{"compound": "AgCuAl2S4", "space_group": "I-42m", "system": "F on S's site", "method": "r2SCAN with HSE06 band edges", "(+1/-1) defect level above the top of the valence band [eV]": 1.49, "(+1/-1) defect level below the bottom of the conduction band [eV]": 1.09}
{"compound": "Ga3Ru", "space_group": "P42/mnm", "system": "C dopant on a Ga site, Wyckoff position 4c at (0, 0.5, 0)", "method": "DD-RSH-CAM", "remark": "further charges may be stable", "(+1/0) defect level above the top of the valence band [eV]": 0.58, "(+1/0) defect level below the bottom of the conduction band [eV]": 0.00}
{"compound": "gallium arsenide", "system": "antisite Ga on the As sublattice adjacent to a Sn dopant on a Ga site", "method": "DFT-r2SCAN", "remark": "Ga_As–Sn_Ga(0) can rearrange into a lower defect; Ga_As–Sn_Ga(-1) can rearrange into a lower defect", "(0/-1) defect level above the top of the valence band [eV]": 0.23}
{"compound": "Ga2MgBa2P4", "space_group": "C2/m", "system": "Zn dopant on a Ga site", "method": "r2SCAN with HSE06 band edges", "(+1/-1) defect level above the top of the valence band [eV]": 0.54, "(+1/-1) defect level below the bottom of the conduction band [eV]": 0.37}
{"compound": "barium hydroxide iodide", "space_group": "Pnma", "system": "interstitial H", "method": "r2SCAN+rVV10 with HSE06 band edges", "(+1/-1) defect level above the top of the valence band [eV]": 3.41, "(+1/-1) defect level below the bottom of the conduction band [eV]": 1.86}
{"compound": "ordered PbZr0.2Ti0.8O3", "space_group": "Cmm2", "system": "H in an interstitial position", "method": "r2SCAN with HSE06 band edges", "(+1/-1) defect level above the top of the valence band [eV]": 2.75, "(+1/-1) defect level below the bottom of the conduction band [eV]": 0.46}
{"compound": "C11H10O3", "space_group": "P21", "system": "Cl dopant on an O site, 2a position with (x, y, z) = (0.13, 0.5, 0.02)", "method": "r2SCAN+rVV10 with HSE06 band edges", "(+1/0) defect level above the top of the valence band [eV]": 0.40, "(+1/0) defect level below the bottom of the conduction band [eV]": 2.25, "(0/-1) defect level above the top of the valence band [eV]": 2.52, "(0/-1) defect level below the bottom of the conduction band [eV]": 0.13}
{"compound": "ordered BeGeAs1.5P0.5", "space_group": "C2", "system": "Sb dopant on a Ge site", "method": "r2SCAN with HSE06 band edges", "(+1/0) defect level above the top of the valence band [eV]": 1.14, "(+1/0) defect level below the bottom of the conduction band [eV]": 0.19}
{"compound": "Cd3TeS2", "space_group": "Fdd2", "system": "Tb dopant on a Cd site, site multiplicity 16, Wyckoff letter b, coordinates 0.0, 0.24, 0", "method": "r2SCAN+rVV10 with HSE06 band edges", "remark": "4f levels left out", "(+1/0) defect level above the top of the valence band [eV]": 1.65, "(+1/0) defect level below the bottom of the conduction band [eV]": 0.02}
{"compound": "InGa3N4", "space_group": "P3m1", "system": "N on Ga's site, site 1b at 1/3 2/3 0.74", "method": "DFT-HSE06", "remark": "further charges may be stable", "(+2/+1) defect level above the top of the valence band [eV]": 1.11, "(+2/+1) defect level below the bottom of the conduction band [eV]": 0.75, "(+1/0) defect level above the top of the valence band [eV]": 1.18, "(+1/0) defect level below the bottom of the conduction band [eV]": 0.68}
{"compound": "quartz (silica)", "space_group": "P3221", "system": "C dopant on a Si site adjacent to a C dopant on a Si site", "method": "PBE0", "remark": "C_Si–C_Si(0) may not be converged", "(+1/0) defect level above the top of the valence band [eV]": 2.91}
{"compound": "wurtzite boron nitride", "system": "antisite B on the N sublattice", "method": "DFT-HSE06", "(+2/+1) defect level above the top of the valence band [eV]": 0.12, "(+2/+1) defect level below the bottom of the conduction band [eV]": 6.41, "(+1/0) defect level above the top of the valence band [eV]": 1.23, "(+1/0) defect level below the bottom of the conduction band [eV]": 5.30, "(0/-1) defect level above the top of the valence band [eV]": 2.29, "(0/-1) defect level below the bottom of the conduction band [eV]": 4.24}
{"compound": "Ag2CdGeTeSe3", "space_group": "Cm", "system": "F on Se's site, site 2a at 0.85 0 0.71", "method": "r2SCAN+rVV10 with HSE06 band edges", "remark": "further charges may be stable", "(+1/-1) defect level above the top of the valence band [eV]": 0.60, "(+1/-1) defect level below the bottom of the conduction band [eV]": 0.09}
{"compound": "IGZO", "space_group": "P2/m", "system": "N dopant on an O site, ordered arrangement of the alloy atoms", "method": "DFT-HSE06", "remark": "N_O(+4) may not be converged", "(+4/0) defect level above the top of the valence band [eV]": 1.05, "(+4/0) defect level below the bottom of the conduction band [eV]": 1.94}
{"compound": "Ba2Ge2Te5", "space_group": "Pna21", "system": "H in an interstitial position", "method": "r2SCAN+rVV10 with HSE06 band edges", "(+1/-1) defect level above the top of the valence band [eV]": 1.07, "(+1/-1) defect level below the bottom of the conduction band [eV]": 0.28}
{"compound": "beta-gallium oxide", "system": "Ca dopant on a Ga site adjacent to a Mg dopant on a Ga site", "method": "DFT-r2SCAN", "remark": "the host may rearrange around Ca_Ga–Mg_Ga(+1)", "(+1/0) defect level above the top of the valence band [eV]": -0.08}
{"compound": "Rb2CuTaSe4", "space_group": "Fddd", "system": "Mg on Cu's site", "method": "r2SCAN+rVV10 with HSE06 band edges", "(+1/0) defect level above the top of the valence band [eV]": 1.98, "(+1/0) defect level below the bottom of the conduction band [eV]": 0.93, "(0/-1) defect level above the top of the valence band [eV]": 2.60, "(0/-1) defect level below the bottom of the conduction band [eV]": 0.31}
{"compound": "SnMg4Se6", "space_group": "Cc", "system": "F dopant on a Se site, 4a position with (x, y, z) = (0.12, 0.27, 0.29)", "method": "DFT-HSE06", "(+1/-1) defect level above the top of the valence band [eV]": 1.55, "(+1/-1) defect level below the bottom of the conduction band [eV]": 1.13}
{"compound": "CdSiAsP", "space_group": "Cc", "system": "O on As's site", "method": "r2SCAN with HSE06 band edges", "(+1/-1) defect level above the top of the valence band [eV]": 1.18, "(+1/-1) defect level below the bottom of the conduction band [eV]": 0.64}
{"compound": "Ag3RbS2", "space_group": "C2/m", "system": "Cl dopant on a S site, Wyck. 4i, x/a = 0.48, y/b = 0, z/c = 0.77", "method": "DFT-HSE06", "(+1/0) defect level above the top of the valence band [eV]": 1.12, "(+1/0) defect level below the bottom of the conduction band [eV]": 0.02}
{"compound": "AlRhFeTi", "space_group": "F-43m", "system": "vacant Rh site", "method": "r2SCAN with HSE06 band edges", "(0/-1) defect level above the top of the valence band [eV]": 0.00, "(0/-1) defect level below the bottom of the conduction band [eV]": 1.29, "(-1/-2) defect level above the top of the valence band [eV]": 0.01, "(-1/-2) defect level below the bottom of the conduction band [eV]": 1.28, "(-2/-3) defect level above the top of the valence band [eV]": 0.02, "(-2/-3) defect level below the bottom of the conduction band [eV]": 1.27}
{"compound": "amorphous Al2SiO5", "system": "C on Si's site, mean over sites", "method": "DFT-HSE06", "remark": "this method failed its lab check; a learned potential made the glass; HSE06 spreads holes too much in silica", "(0/-1) defect level above the top of the valence band [eV]": 5.34, "(0/-1) defect level below the bottom of the conduction band [eV]": 0.40, "(-1/-2) defect level above the top of the valence band [eV]": 3.42, "(-1/-2) defect level below the bottom of the conduction band [eV]": 2.32, "(0/-2) defect level above the top of the valence band [eV]": 4.38, "(0/-2) defect level below the bottom of the conduction band [eV]": 1.36}
{"compound": "calcium metaphosphate", "space_group": "Cc", "system": "Na dopant on a Ca site, 4a position with (x, y, z) = (0, 0.05, 0)", "method": "DFT-HSE06", "remark": "further charges may be stable", "(0/-1) defect level above the top of the valence band [eV]": 0.85, "(0/-1) defect level below the bottom of the conduction band [eV]": 6.84}
{"compound": "Sr7Hf(BO3)6", "space_group": "R-3", "system": "Si on B's site", "method": "DFT-HSE06", "(+1/-1) defect level above the top of the valence band [eV]": 4.61, "(+1/-1) defect level below the bottom of the conduction band [eV]": 1.52}